Computed values

| Formula | Symmetry | Theory | Volume of the conventional unit cell (hexagonal axes, 30 atoms) [Å³] |
|---|---|---|---|
| LuGaO$_3$ | No. 148 | DFT (PBE) | 353.5 |